Q: What does r²SCAN give for monoclinic Y3CP in C2/m?
A: The conventional cell volume is 471.2 Å³ and the number of formula units Z is 4.

Q: What does PET-OMat-S (machine-learned potential) give for thortveitite-type In2Ge2O7?
A: The unit cell volume is 296.7 Å³, the number of formula units Z is 2 and the volume per atom is 13.49 Å³.